compound	space group	method	result
Sc₇Hf	#71	DFT (r2SCAN)	per-atom electron population of the occupied Sc(3d) states 1.9; Sc 3d-band center vs. EF (occupied states) -0.95 eV; per-atom electron population of the occupied Hf(5d) states 3.0; Hf 5d-band center vs. EF (occupied states) -1.05 eV
CaPd₄P₃	#123	DFT (r2SCAN)	per-atom electron population of the occupied Pd(4d) states 9.2; Pd 4d-band center vs. EF (occupied states) -3.66 eV; per-atom electron population of the occupied P(3p) states 3.7; P 3p-band center vs. EF (occupied states) -4.82 eV